Computed values

compound; space group; method; E_hull [meV atom⁻¹]; cohesive energy (E_coh) [eV per atom]; total DOS at the Fermi energy [per eV per atom]; unrenormalised electronic heat capacity coefficient [mJ/(mol K²)]; density [g cm⁻³]; E_form (SOC) [eV per atom]
Ca2Ga3Pt4Ti; P-4m2; DFT (r2SCAN); 23; 4.96; 0.46; 10.8; 9.93; -0.940